At the r2SCAN+D3(BJ) level, Hf₂PtSe₃STe₂ [Cm] (biaxially strained by +2% in the (001) plane) (remark: without LO-TO splitting) shows a highest phonon wavenumber at q = 0 (without LO–TO splitting) of 346 cm-1.

At the DFT (r2SCAN) level, barium yttrium titanium oxide (Ba₃YTi₂O₉) [P3̄m1] shows a principal component of the electric field gradient at the yttrium site of -2.94 ×10²¹ V/m², an asymmetry parameter of the electric field gradient at Y of 0.00, a principal component of the electric field gradient at the titanium site of 0.66 ×10²¹ V/m², an asymmetry parameter of the electric field gradient at Ti of 0.00, a Ti quadrupolar coupling constant C_Q (absolute value) of 3.94 MHz and a highest Ti NQR frequency of 0.844 MHz.